First-principles data

We ran DFT-PBE on ordered Mg0.5Zn0.5S0.5Se0.5 (space group R3m) and found that its conventional cell volume (hexagonal axes) is 280.3 Å³ and its number of atoms in the cell is 12.
We ran vdW-DF-cx on PtNbSe4 (space group P2/m) and found that its unit cell volume is 133.5 Å³ and its number of formula units Z is 1.
When AgF3 (space group P6122) is calculated with DFT (r2SCAN), the volume of the unit cell is 338.4 Å³ and the number of atoms in the cell is 24.
When SnHgAgCuS4 (space group I-4) is calculated with PET-OMat-S (machine-learned potential), the unit cell volume (16 atoms) is 376.4 Å³.
We ran DFT (r2SCAN) on Rh9Nb2Te2 (space group I4mm) and found that its unit-cell volume is 429.8 Å³ and its number of formula units Z is 2.
We ran r2SCAN+rVV10 on SiSe (space group Cmcm) and found that its unit-cell volume (8 atoms) is 196.4 Å³.
We ran DFT (r2SCAN) on Ni and found that its cell volume is 42.16 Å³ and its number of atoms in the cell is 4.
We ran r2SCAN+U on TiCoSbO6 (space group Cmm2) and found that its volume of the unit cell (36 atoms) is 370.1 Å³.
When GaB2N3 (space group C2/m) is calculated with r2SCAN+rVV10, the unit cell volume is 250.2 Å³ and the number of atoms in the cell is 24.
We ran DFT (r2SCAN) on Sn3TiS7Se (space group R3m) and found that its unit cell volume (hexagonal axes, 36 atoms) is 840.1 Å³.
We ran DFT-PBEsol on B2 AlFe and found that its unit cell volume (Z = 1) is 23.00 Å³ and its volume per atom is 11.50 Å³.
We ran PET-OMat-S (machine-learned potential) on ZnSnSb2 (space group I-42d) and found that its unit cell volume (Z = 4) is 525.1 Å³.
When AsGaO3 (space group P4mm) is calculated with r2SCAN+D3(BJ), the volume of the conventional unit cell is 57.93 Å³ and the number of atoms in the cell is 5.
We ran vdW-DF-C09 on Co2SrP2 (space group I4/mmm) and found that its cell volume is 159.2 Å³ and its number of formula units Z is 2.
We ran r2SCAN+rVV10 on HgGa2SiAs4 (space group I-42m) and found that its cell volume (16 atoms) is 369.6 Å³.
We ran MACE-MPA-0 (machine-learned potential) on PbGe2Si3C6 (space group P31m) and found that its unit-cell volume is 151.0 Å³ and its number of atoms in the cell is 12.
When AlAgSe2 (space group Ibam) is calculated with MACE-MPA-0 (machine-learned potential) (remark: doubtful: it relaxed to a cell whose proportions differ from the given one's by over 8%), the unit-cell volume (16 atoms) is 434.9 Å³ and the volume per atom is 27.18 Å³.
When Ir2Ca3Ge4 (space group C2/m) is calculated with DFT (r2SCAN), the unit cell volume (Z = 2) is 371.8 Å³.
When Sn2PbCaO6 (space group P4/mmm) is calculated with DFT (LDA), the cell volume V is 129.7 Å³ and the number of atoms in the cell is 10.
When Rb2MoOBr5 (space group I4mm) is calculated with r2SCAN+U+rVV10, the volume of the unit cell is 550.8 Å³ and the number of atoms in the cell is 18.
When 1T-SnSe2 is calculated with rVV10, the unit cell volume (Z = 1) is 81.45 Å³ and the volume per atom is 27.15 Å³.
We ran DFT (r2SCAN) on B5P3As2 (space group R3m) and found that its conventional cell volume (hexagonal axes, 30 atoms) is 373.5 Å³.
We ran DFT (r2SCAN) on GaCu4P10 (space group R3m) and found that its unit cell volume (hexagonal axes) is 758.3 Å³, its number of atoms in the cell is 45 and its volume per atom is 16.85 Å³.
We ran DFT (r2SCAN) on ScCd3AlO6 (space group R3m) and found that its volume of the conventional unit cell (hexagonal axes) is 439.6 Å³ and its number of atoms in the cell is 33.
When Si7C (space group P-43m) is calculated with MACE-MPA-0 (machine-learned potential), the conventional cell volume (8 atoms) is 138.6 Å³.
We ran r2SCAN+rVV10 on CuCs4O2 (space group C2/m) and found that its cell volume V (14 atoms) is 583.2 Å³.
We ran MACE-MPA-0+D3(BJ) (machine-learned potential) on TiHfSr2O6 (space group Amm2) and found that its unit cell volume is 263.2 Å³ and its number of formula units Z is 2.
When AgLuCaS3 (space group C2/m) is calculated with DFT-PBEsol, the unit cell volume is 495.4 Å³ and the number of formula units Z is 4.
We ran PET-OMat-S (machine-learned potential) on GePdNi2Si4 (space group Pm) and found that its cell volume is 120.0 Å³ and its number of atoms in the cell is 8.
We ran DFT (r2SCAN) on Li2SnS3 (space group C2/c) and found that its unit cell volume (48 atoms) is 876.0 Å³.
When Ni2LuGe2 (space group I4/mmm) is calculated with DFT (r2SCAN), the volume of the conventional unit cell is 154.6 Å³ and the number of formula units Z is 2.
When HfSeS4 (space group P-1) is calculated with rVV10, the unit cell volume (Z = 1) is 135.0 Å³ and the volume per atom is 22.50 Å³.